Computed values

mBJ gives MnCdSe2 [No. 6] a net magnetic moment of 0.00 μB per formula unit.
r²SCAN+rVV10 predicts that Al7ScN8 [No. 8] has a magnetic moment of 0.00 μB per formula unit.
r²SCAN+rVV10 gives alpha-quartz GeO2 [No. 152] a net moment per formula unit of 0.00 μB.
r²SCAN+U predicts that VCr2BaO6 [No. 63] has a magnetic moment of 0.00 μB/formula unit.